[r²SCAN] Cu₆GeSi (P4/mmm): energy above hull = 48 meV/atom, cohesive energy = 3.99 eV/atom, states at Fermi level = 0.31 per eV per atom, unenhanced Sommerfeld coefficient = 5.76 mJ/(mol K²), density = 8.33 g/cm³
[r²SCAN] CuAl with platinum occupying 5 out of 10 copper sites and antimony occupying 2 out of 10 aluminum sites (remark: it fails the test of stability): volume change on forming from the elements = -2.94 %, heat of formation = -0.5569 eV/atom, energy above competing phases = 0.1439 eV/atom